Computed values

r2SCAN gives AgTaS3 [Cmcm] an elastic constant (C11) of 188 GPa, an elastic constant (C12) of 41.6 GPa, an elastic constant (C13) of 52.2 GPa, an elastic constant (C22) of 116 GPa, an elastic constant (C23) of 74.9 GPa and an elastic constant (C33) of 239 GPa.
r2SCAN predicts that ScTa3Mn8 [Cm] has an elastic constant (C46) of 1.1 GPa.